When CsKSe3 in Cmc21 is calculated with r²SCAN+rVV10, the cell volume (20 atoms) is 668.8 Å³. When KMgPO₄·H₂O in Pmn2₁, #31 is calculated with DFT-r2SCAN, the cell volume (Z = 2) is 218.0 Å³. We ran MACE-MPA-0 (machine-learned potential) on indium sesquioxide (In₂O₃) in Pbcn, #60 and found that its cell volume is 256.2 Å³, its number of atoms in the cell is 20 and its volume per atom is 12.81 Å³. When sodium scandium ruthenium hydride (NaScRuH₆) in F4̄3m, #216 is calculated with SevenNet-0 (machine-learned potential), the cell volume (Z = 4) is 320.0 Å³ and the volume per atom is 8.889 Å³. When yttrium oxide bromide (YOBr) in Pmmn, #59 is calculated with rev-vdW-DF2, the cell volume (Z = 2) is 141.8 Å³. When samarium(III) selenite (Sm₂(SeO₃)₃) in P1̄, #2 is calculated with DFT-r2SCAN, the cell volume (Z = 2) is 423.9 Å³. When Au3Sn2Ge2 in C2/m is calculated with DFT-r2SCAN, the cell volume (14 atoms) is 306.0 Å³. We ran DFT-PBEsol on platinum palladium germanide (PtPd₂Ge₄) in R3̄m, #166 and found that its cell volume (hexagonal axes) is 362.3 Å³ and its number of atoms in the cell is 21. We ran DFT-r2SCAN on intermetallic CeRhIn₅ in P4/mmm, #123 and found that its cell volume is 165.3 Å³, its number of atoms in the cell is 7 and its volume per atom is 23.62 Å³. When potassium bismuth platinum oxide (KBiPt₂O₆) in C2/m, #12 is calculated with DFT-r2SCAN, the cell volume (Z = 2) is 349.6 Å³. When InN in P-6m2 is calculated with DFT-r2SCAN, the cell volume is 26.12 Å³ and the number of atoms in the cell is 2. We ran DFT (LDA) on intermetallic MnCoIn in I4mm, #107 and found that its cell volume (6 atoms) is 81.73 Å³ and its volume per atom is 13.62 Å³. We ran PET-OMAD-S (machine-learned potential) on AlGaSbAs in Cmmm and found that its cell volume is 434.1 Å³ and its number of formula units Z is 4. When Mo₄GaCP₂ in P3̄m1, #164 is calculated with SevenNet-0 (machine-learned potential), the cell volume (Z = 1) is 113.5 Å³. We ran DFT-r2SCAN on intermetallic RbPd₂ in Cmcm, #63 and found that its cell volume is 289.3 Å³ and its number of atoms in the cell is 12. We ran PET-OMat-S (machine-learned potential) on LaGaSiN in P4/nmm, #129 and found that its cell volume (8 atoms) is 145.1 Å³ and its volume per atom is 18.14 Å³. We ran DFT-r2SCAN on FePt4Au in P4/mmm and found that its cell volume (6 atoms) is 91.20 Å³. When Ba2Sn in Pnma is calculated with DFT-PBE, the cell volume (Z = 4) is 534.8 Å³. We ran DFT-r2SCAN on B2 MgAu and found that its cell volume (2 atoms) is 34.82 Å³ and its volume per atom is 17.41 Å³. We ran DFT-r2SCAN on BaNi₂SbAs in P4/nmm, #129 and found that its cell volume is 205.2 Å³ and its number of formula units Z is 2. We ran PET-MAD-S 1.6 (machine-learned potential) on Li4CaSb2 in R-3m and found that its cell volume (hexagonal axes) is 459.0 Å³ and its number of atoms in the cell is 21. We ran optB88-vdW on SbBP₂ in P3m1, #156 and found that its cell volume is 153.3 Å³ and its number of atoms in the cell is 8. We ran vdW-DF2 on intermetallic LuNi in Pm3̄m, #221 and found that its cell volume is 38.36 Å³ and its number of formula units Z is 1. When tantalum iridium germanide (Ta₂IrGe₂) in P4/mbm, #127 is calculated with DFT-PBEsol, the cell volume (10 atoms) is 158.3 Å³. When intermetallic Li₁₂EuZn in Fm3̄c, #226 is calculated with PBE+U, the cell volume is 2463 Å³ and the number of formula units Z is 8. When MgCu2Ga in P4/mmm is calculated with AM05, the cell volume is 55.47 Å³, the number of formula units Z is 1 and the volume per atom is 13.87 Å³. When intermetallic Y₆Co₄NiPd in I4/mmm, #139 is calculated with SevenNet-0 (machine-learned potential), the cell volume is 464.8 Å³ and the number of atoms in the cell is 24. We ran DFT-r2SCAN on FeIr4Zn in P4/mmm (remark: not the ground state; doubtful) and found that its cell volume is 83.14 Å³ and its number of formula units Z is 1. When Ag2CdPbS2Se2 in Fmm2 is calculated with HISS, the cell volume is 856.9 Å³, the number of formula units Z is 4 and the volume per atom is 26.78 Å³. When Li3PbGaTe4 in P-43m is calculated with PW91, the cell volume is 287.6 Å³ and the number of formula units Z is 1. When lutetium tritelluride (LuTe₃) in P4/nmm, #129 is calculated with r²SCAN+rVV10, the cell volume (Z = 2) is 241.3 Å³. When L21 ZnCo₂Ge is calculated with DFT-PBE, the cell volume (Z = 4) is 189.6 Å³ and the volume per atom is 11.85 Å³.